crystal, space group, theory, zero-frequency dielectric constant ε(0) given to AMSET, effective polar-mode energy E_po [meV]
monoclinic CuHfRbSe3, P21/m, phonons at Γ and the response to a field (r²SCAN), 14.6, 20